Computed values

r2SCAN, quasi-harmonic to first order run on orthorhombic Tm3ScNi8Sn4 (space group Pmm2) finished: mean linear thermal expansion at 300 K by r2SCAN = 11.9 10⁻⁶/K, mean linear thermal expansion from 300 to 1000 K by r2SCAN = 12.3 10⁻⁶/K, mean Grüneisen parameter at 300 K by r2SCAN = 1.75, thermal pressure coefficient at 300 K by r2SCAN = 4.21 MPa/K
r2SCAN, quasi-harmonic to first order run on rhombohedral Na2Pd3In (space group R-3m) finished: mean linear thermal expansion at 300 K by r2SCAN = 15.8 10⁻⁶/K, mean linear thermal expansion from 300 to 1000 K by r2SCAN = 16.3 10⁻⁶/K, mean Grüneisen parameter at 300 K by r2SCAN = 1.71, thermal pressure coefficient at 300 K by r2SCAN = 3.59 MPa/K
r2SCAN, quasi-harmonic to first order run on monoclinic Er3NiSi3 (space group C2/m) finished: mean linear thermal expansion at 300 K by r2SCAN = 10.2 10⁻⁶/K, mean linear thermal expansion from 300 to 1000 K by r2SCAN = 10.9 10⁻⁶/K, mean Grüneisen parameter at 300 K by r2SCAN = 1.57, thermal pressure coefficient at 300 K by r2SCAN = 3.21 MPa/K
r2SCAN+rVV10, quasi-harmonic to first order run on cubic YbTe (space group Fm-3m) finished: mean linear thermal expansion at 300 K by r2SCAN = 14.3 10⁻⁶/K, mean linear thermal expansion from 300 to 1000 K by r2SCAN = 14.2 10⁻⁶/K, mean Grüneisen parameter at 300 K by r2SCAN = 1.41, thermal pressure coefficient at 300 K by r2SCAN = 1.93 MPa/K